{"formula": "Be2CrTe3", "sg": "P42/mmc", "xc": "DFT (r2SCAN)", "largest atomic moment [μB]": 3.69, "magnetisation [T]": 0.00, "lead of parallel spins over the best other order [meV per magnetic atom]": -27}
{"formula": "FeIn2AlO6", "sg": "R3", "xc": "r2SCAN+U", "mean electron mass [electron masses]": 12.00}
{"formula": "Cr3S4", "sg": "P63/m", "xc": "DFT (r2SCAN)", "electrons per atom (filled shells, Cr 3d)": 4.8, "band centre from the Fermi level (filled shells, Cr 3d) [eV]": -3.11, "electrons per atom (filled shells, S 3p)": 4.7, "band centre from the Fermi level (filled shells, S 3p) [eV]": -4.42}
{"formula": "CdHgAs2P2", "sg": "C222", "case": "2 + 2 superlattice", "xc": "DFT (LDA)", "calculated band gap [eV]": 0.00}
{"formula": "SnZnO2(010) slab", "sg": "Pm", "case": "8.5 Å thick", "xc": "DFT (r2SCAN)", "surface electron affinity [eV]": 3.19}
{"formula": "Nd3Tb(PO4)4", "sg": "Cm", "xc": "hybrid DFT (HSE06)", "remark": "4f levels left out", "calculated band gap [eV]": 7.42}
{"formula": "LaCu2Si2", "sg": "I4/mmm", "xc": "DFT (r2SCAN)", "resistivity times mean free path along worst axis [×10⁻¹⁶ Ω m²]": 16.4}
{"formula": "BaY6Si3B6O24F2", "sg": "P3m1", "xc": "DFT (r2SCAN)", "remark": "signs depend on the cell's orientation", "Pockels coefficient (r33) [pm/V]": -3.88, "Pockels coefficient (r51) [pm/V]": 1.44, "Pockels coefficient (r13) [pm/V]": 1.13, "Pockels coefficient (r22) [pm/V]": -0.11}
{"formula": "Ca3SF3", "sg": "R-3", "case": "at 600 K", "xc": "DFT (r2SCAN)", "frequency below which heat is carried (50%) [cm-1]": 75, "frequency below which heat is carried (90%) [cm-1]": 164}
{"formula": "Nb8V", "sg": "I4/mmm", "xc": "DFT (r2SCAN)", "density [g/cm³]": 8.31}
{"formula": "CsRbNaYCl6", "sg": "F-43m", "case": "-0.8% biaxial strain in the (001) plane", "xc": "DFT-PBEsol", "remark": "doubtful", "hole mass (harmonic mean over directions) [m_e]": 1.687}
{"formula": "HfZrInAl", "sg": "P4mm", "xc": "PET-OMat-S (machine-learned potential)", "bulk modulus [GPa]": 97}
{"formula": "BaLa2Hg3", "sg": "P4/mmm", "case": "at the lattice parameters of CaLa2Hg3", "xc": "hybrid DFT (HSE06)", "remark": "without LO-TO splitting", "top optical phonon [cm⁻¹]": 104}
{"formula": "Tb2CBr2", "sg": "R-3m", "xc": "r2SCAN+D4", "energy of formation [eV per atom]": -1.55}
{"formula": "HgxCd1−xTe (x = 0.625)/CdTe, strained to CdTe (001)", "xc": "HSE06 + SOC", "electron barrier from the first layer into the second [eV]": 0.749, "hole barrier from the first layer into the second [eV]": 0.308, "calculated first layer's gap [eV]": 0.210, "calculated second layer's gap [eV]": 1.266}
{"formula": "Ca3Ni6Sn5", "sg": "Immm", "xc": "DFT (r2SCAN)", "states at Fermi level with spin-orbit coupling [per eV per atom]": 0.61}
{"formula": "ordered Ge0.8Si0.2C", "sg": "Cm", "case": "uniaxial strain ε = +0.5% along [010]", "xc": "GFN1-xTB (tight binding)", "density of states within about 0.2 eV of the Fermi level [states/eV per atom]": 0.111}
{"formula": "YNb2B6", "sg": "P6/mmm", "xc": "r2SCAN+rVV10", "density of states within about 0.2 eV of the Fermi level [states/eV per atom]": 0.225}
{"formula": "UAu2In", "sg": "Fm-3m", "xc": "DFT (r2SCAN)", "states at Fermi level with spin-orbit coupling [per eV per atom]": 0.69}
{"formula": "SbTeSe", "sg": "C2/m", "case": "n-type conduction", "xc": "HSE06 + SOC", "Seebeck coefficient at 600 K (doping 1e+18 per cm³) [μV/K]": -76, "Seebeck coefficient at 600 K (doping 1e+19 per cm³) [μV/K]": -217, "Seebeck coefficient at 600 K (doping 1e+20 per cm³) [μV/K]": -137, "Seebeck coefficient at 600 K (doping 1e+21 per cm³) [μV/K]": -64}
{"formula": "ordered Cd0.5Zn0.5Te", "sg": "I-42d", "xc": "HSE06 with spin-orbit coupling", "excess of the least direct gap over the band gap by HSE06 with spin-orbit coupling [eV]": 0.00, "narrowing of HSE06's band gap by spin-orbit coupling [eV]": 0.30}
{"formula": "Pd3(AsO4)2", "sg": "P-1", "case": "at 600 kelvin", "xc": "DFT (r2SCAN)", "frequency below which heat is carried (50%) [cm-1]": 50, "frequency below which heat is carried (90%) [cm-1]": 140}
{"formula": "Zr2Mn3Al", "sg": "C2/m", "xc": "DFT (r2SCAN)", "net moment [μB per atom]": 0.00}
{"formula": "Ca3TeO4Br2", "sg": "Amm2", "xc": "hybrid DFT (HSE06)", "calculated least direct gap [eV]": 5.16, "calculated band gap with spin-orbit coupling [eV]": 4.67, "calculated least direct gap with spin-orbit coupling [eV]": 5.15}